Calculated properties

Rb3KAu3Br (R-3m, No. 166); r2SCAN meta-GGA; cell volume (hexagonal axes): 818.6 Å³; number of formula units Z: 3
langasite-type Sr3Ga3Si2TaO14; r2SCAN meta-GGA; cell volume (Z = 1): 303.4 Å³; volume per atom: 13.19 Å³
Zr2TiPdSi4 (Pm, No. 6); DFT (PBE); cell volume: 133.9 Å³; number of formula units Z: 1; volume per atom: 16.74 Å³
Sr2SeS (P4/mmm, No. 123); DFT (PBE); cell volume: 118.4 Å³; number of formula units Z: 1; volume per atom: 29.59 Å³
BaZn3Al (I4mm, No. 107); PET-OMat-S (machine-learned potential); cell volume: 230.7 Å³; number of formula units Z: 2
TiWAs2 (Pmc2_1, No. 26); PET-OMat-S (machine-learned potential); cell volume (8 atoms): 135.0 Å³; volume per atom: 16.88 Å³
Mg2TeSe (P-4m2); r²SCAN+rVV10; cell volume (4 atoms): 118.1 Å³
LiBiO3 (R3c, No. 161); r2SCAN meta-GGA; cell volume (hexagonal axes): 346.8 Å³; number of formula units Z: 6; volume per atom: 11.56 Å³
Hf2RuGa2 (P4/mbm); r2SCAN meta-GGA; cell volume: 169.7 Å³; number of formula units Z: 2; volume per atom: 16.97 Å³
MgCdSnPbS4 (I-4); PET-OMat-S (machine-learned potential); cell volume (16 atoms): 475.7 Å³; volume per atom: 29.73 Å³
Li5CoSeO2 (P4/mmm, No. 123); MS-PBEl; cell volume (Z = 1): 120.4 Å³
CrRu2ZnGa (Pmmn); PET-OMat-S (machine-learned potential); cell volume: 274.9 Å³; number of formula units Z: 4; volume per atom: 13.74 Å³
Al2ZrTaN4 (P2/m, No. 10); DFT (PBEsol); cell volume (Z = 1): 78.04 Å³
Hf2CS MAX phase; r²SCAN+rVV10; cell volume (8 atoms): 117.8 Å³; volume per atom: 14.73 Å³
ScInN2 (R-3m, No. 166); SevenNet-l3i5 (machine-learned potential); cell volume (hexagonal axes): 296.8 Å³; number of atoms in the cell: 24; volume per atom: 12.36 Å³
CaF2-type CoSi2; DFT (PBE); cell volume: 154.0 Å³; number of atoms in the cell: 12
Sr2Y2O5 (P-3m1); r2SCAN meta-GGA; cell volume (9 atoms): 149.1 Å³; volume per atom: 16.57 Å³
SnGePb4 (Cm, No. 8); r2SCAN meta-GGA; cell volume: 448.0 Å³; number of atoms in the cell: 12
Pd3La3TlGa2 (P-6, No. 174); PET-OMAD-S (machine-learned potential); cell volume (Z = 1): 198.4 Å³
InGaN2 (P3m1); PET-MAD-S 1.6 (machine-learned potential); cell volume: 53.75 Å³; number of formula units Z: 1
Y3AlO6 (R-3, No. 148); r2SCAN meta-GGA; cell volume (hexagonal axes, Z = 6): 783.0 Å³; volume per atom: 13.05 Å³
Ca3GeO5 (P-43m, No. 215); MACE-MPA-0 (machine-learned potential); cell volume (Z = 1): 133.4 Å³
NaHTeO4 (P2_1/c, No. 14); r2SCAN meta-GGA; cell volume (28 atoms): 375.7 Å³
Ba2ScBiZr2O9 (Cmmm); DFT (PBEsol); cell volume: 424.8 Å³; number of atoms in the cell: 30